r2SCAN meta-GGA predicts that FeLa3Sb6 in C222 has a cell volume of 1182 Å³, a number of formula units Z of 4 and a volume per atom of 29.56 Å³.
DFT (PBE) gives ErPtSi in P-62m a cell volume (9 atoms) of 162.4 Å³ and a volume per atom of 18.04 Å³.
r2SCAN meta-GGA gives BaBiCu2Sb in Pmmn a unit-cell volume (10 atoms) of 246.4 Å³.
r2SCAN meta-GGA predicts that O6Pb2ReTi in P-1 has a volume of the unit cell of 124.8 Å³, a number of atoms in the cell of 10 and a volume per atom of 12.48 Å³.
r2SCAN meta-GGA gives Mg2HfPd8 in C2/m a cell volume V of 343.2 Å³ and a number of formula units Z of 2.
r2SCAN meta-GGA gives Ge15O48RuSn8 in P1 a cell volume V of 964.1 Å³ and a number of formula units Z of 1.
PBE+D3(BJ) predicts that MoSTe in P6_3mc has a cell volume (Z = 2) of 121.6 Å³.
r2SCAN meta-GGA gives CaKP4Ru4 in Cmmm a cell volume V (Z = 2) of 361.0 Å³.
r²SCAN+rVV10 gives AgI6K5 in C2/m a unit-cell volume (24 atoms) of 958.3 Å³ and a volume per atom of 39.93 Å³.
MACE-MPA-0 (machine-learned potential) predicts that AlInO3 in R3m has a volume of the unit cell (hexagonal axes, Z = 3) of 164.9 Å³.
DFT (PBEsol) predicts that As3Ga2In4P3 in Cm has a unit-cell volume of 596.3 Å³, a number of atoms in the cell of 24 and a volume per atom of 24.84 Å³.
rev-vdW-DF2 predicts that Magnéli phase O9V5 has a volume of the conventional unit cell of 279.7 Å³ and a number of atoms in the cell of 28.
DFT (PBE) gives Ta3NbC4 in Pmmm a volume of the unit cell (8 atoms) of 89.91 Å³ and a volume per atom of 11.24 Å³.
PET-OMat-S+D3(BJ) (machine-learned potential) predicts that AlGaInP3 in Cc has a cell volume of 523.7 Å³ and a number of formula units Z of 4.
r²SCAN+U predicts that F6MoRbTl2 in P2_1/c has a unit cell volume (20 atoms) of 392.4 Å³.
DFT (PBEsol) gives L12 AuPd3 a unit cell volume of 60.49 Å³, a number of formula units Z of 1 and a volume per atom of 15.12 Å³.